First-principles data

Ag2RhIn [P4/mmm] by r2SCAN → calculated bandgap 0.00 eV
monoclinic Cu₅InF₈ [C2/m, no. 12] by HSE06 → calculated bandgap 2.07 eV
monoclinic Na₃LaCe₂S₆ [C2/m, no. 12] by HSE06 → calculated bandgap 2.85 eV
Sr2GeO4 [P21/c] by B1WC → calculated bandgap 5.21 eV
Na4PbS4 [P-421c] by HSE06 → calculated bandgap 2.40 eV